LaNa₂CsBr₆ [R3, #146]
functional: PET-OMat-S (machine-learned potential)
volume of the conventional unit cell (hexagonal axes, Z = 3): 1143 Å³

Ba2SrTeO6 [R-3]
functional: r2SCAN
unit cell volume (hexagonal axes, Z = 3): 477.3 Å³

TiCaF₆ [R3̄m, #166]
functional: r2SCAN+D3(BJ)
volume of the conventional unit cell (hexagonal axes, Z = 3): 285.2 Å³
volume per atom: 11.88 Å³

ZrHf₃Si₄Se₄ [I4mm, #107]
functional: PET-OMAD-S+D3(BJ) (machine-learned potential)
cell volume V: 409.1 Å³
number of formula units Z: 2

W₂Mo₂S₇Te [P3m1, #156]
functional: r2SCAN+D3(BJ)
cell volume: 224.7 Å³
number of atoms in the cell: 12
volume per atom: 18.73 Å³

Zr₃Se₂ [I4/mmm, #139]
functional: HSE06+D3(BJ)
volume of the unit cell: 199.9 Å³
number of formula units Z: 2
volume per atom: 19.99 Å³

NbCuTl₂S₄ [Fddd, #70]
functional: r2SCAN+rVV10
conventional cell volume (64 atoms): 1620 Å³

Al₂Mn₅Si₃ [P2₁, #4]
functional: r2SCAN
unit cell volume (Z = 4): 508.0 Å³

Ge₄Si₃ [R3m, #160]
functional: SevenNet-0 (machine-learned potential)
cell volume V (hexagonal axes, Z = 6): 928.6 Å³
volume per atom: 22.11 Å³

Ga2Al2AsP3 [Pm]
functional: MACE-MPA-0+D3(BJ) (machine-learned potential)
cell volume: 166.7 Å³
number of formula units Z: 1
volume per atom: 20.83 Å³

CaHfNb2B8 [Immm]
functional: HSE06
unit cell volume: 235.0 Å³
number of formula units Z: 2

CdZnHgSe₃ [Cc, #9]
functional: PBEsol
unit cell volume: 629.3 Å³
number of formula units Z: 4
volume per atom: 26.22 Å³

Sr2ScBiO6 [C2/c]
functional: PBEsol
unit cell volume: 547.5 Å³
number of formula units Z: 4

MgCd7SSe7 [P3m1]
functional: r2SCAN
unit cell volume: 449.5 Å³
number of formula units Z: 1

ZnNi₂Mg [I4/mmm, #139]
functional: r2SCAN
volume of the conventional unit cell: 99.28 Å³
number of formula units Z: 2
volume per atom: 12.41 Å³

NiK₃F₆ [I4/m, #87]
functional: r2SCAN+U
unit cell volume (20 atoms): 312.8 Å³

NbMo₃N₄ [P4/mmm, #123]
functional: r2SCAN+D3(BJ)-ATM
volume of the unit cell: 81.57 Å³
number of formula units Z: 1

alpha-Ta2C [P-3m1]
functional: BEEF-vdW
cell volume V (Z = 1): 41.82 Å³

TlMgO₆Br [P312, #149]
functional: vdW-DF-cx
unit cell volume (Z = 1): 108.2 Å³

In₃AgTe₂Se₃ [P1, #1]
functional: r2SCAN+rVV10
conventional cell volume (Z = 1): 274.1 Å³

Ba₄SrPbN₂Bi₂ [Cmmm, #65]
functional: AM05
unit cell volume: 624.2 Å³
number of formula units Z: 2

WCrN₂ [Pmm2, #25]
functional: PBEsol
cell volume V: 36.18 Å³
number of atoms in the cell: 4
volume per atom: 9.044 Å³

VPtAl [F-43m]
functional: r2SCAN+SOC
volume of the conventional unit cell: 200.0 Å³
number of atoms in the cell: 12

Ga₃As₂Bi [I4̄m2, #119]
functional: PET-OMAD-S (machine-learned potential)
conventional cell volume (Z = 2): 305.5 Å³